DFT results

DFT (PBEsol) gives NaZn2 (space group Fd-3m) a unit cell volume (24 atoms) of 430.9 Å³.

DFT (PBEsol) gives tetragonal Y<sub>5</sub>AgIn<sub>4</sub> (space group P4/mmm, no. 123) a unit cell volume of 249.7 Å³ and a number of atoms in the cell of 10.

r²SCAN+rVV10 predicts that rhombohedral Bi<sub>2</sub>MnTe<sub>4</sub> (manganese bismuth telluride) (space group R-3m, no. 166) has a unit cell volume (hexagonal axes) of 679.4 Å³ and a number of formula units Z of 3.

DFT (r2SCAN) gives tetragonal MoFe<sub>3</sub>Si<sub>2</sub> (space group P4/mmm, no. 123) a unit cell volume of 66.04 Å³, a number of atoms in the cell of 6 and a volume per atom of 11.01 Å³.

MACE-MPA-0 (machine-learned potential) gives KPuCO5 (space group P63/mmc) a unit cell volume of 247.3 Å³ and a number of atoms in the cell of 16.

hybrid DFT (HSE06) gives Ti4Ru3Al (space group P4/mmm) a unit cell volume of 116.6 Å³, a number of formula units Z of 1 and a volume per atom of 14.58 Å³.

PET-OMAD-S (machine-learned potential) predicts that tetragonal MgCdSi<sub>2</sub>As<sub>4</sub> (space group I-4, no. 82) has a unit cell volume (16 atoms) of 376.7 Å³ and a volume per atom of 23.55 Å³.

PET-OMat-S (machine-learned potential) gives Ti3AlC (space group Pm-3m) a unit cell volume of 72.97 Å³ and a number of atoms in the cell of 5.

r²SCAN+rVV10 predicts that monoclinic Mg<sub>3</sub>(BO<sub>3</sub>)(OH)<sub>2</sub>F (space group P2<sub>1</sub>/m, no. 11) has a unit cell volume of 214.3 Å³, a number of formula units Z of 2 and a volume per atom of 8.930 Å³.

PET-OMAD-S (machine-learned potential) predicts that orthorhombic TaMoC<sub>2</sub> (space group Imm2, no. 44) has a unit cell volume (8 atoms) of 85.75 Å³.

DFT (r2SCAN) gives Mn4Rh4BiSb3 (space group P-43m) a unit cell volume of 231.5 Å³, a number of atoms in the cell of 12 and a volume per atom of 19.29 Å³.

DFT (r2SCAN) gives Ba2Zn2ClF7 (space group P21/m) a unit cell volume (24 atoms) of 379.4 Å³ and a volume per atom of 15.81 Å³.